Tc3VO8Cl4 in Pm
functional: r2SCAN+rVV10
volume of the conventional unit cell (Z = 1): 319.0 Å³

LaYPd2 in P4/mmm
functional: optPBE-vdW
volume of the conventional unit cell (4 atoms): 93.84 Å³

8H-SiC in P63mc
functional: DFT (LDA)
volume of the conventional unit cell (16 atoms): 162.2 Å³

YAg in Cmcm
functional: hybrid DFT (HSE06)
volume of the conventional unit cell: 199.6 Å³
number of formula units Z: 4

SrNi2Sb2 in I4/mmm
functional: DFT (r2SCAN)
volume of the conventional unit cell: 212.7 Å³
number of atoms in the cell: 10

TiPdSi in Pnma
functional: TM
volume of the conventional unit cell (12 atoms): 174.6 Å³

Mg3HgSe4 in P-43m
functional: r2SCAN+rVV10
volume of the conventional unit cell (8 atoms): 213.8 Å³

Co2WNb2Ti in I4mm
functional: hybrid DFT (HSE06)
volume of the conventional unit cell (24 atoms): 350.5 Å³
volume per atom: 14.60 Å³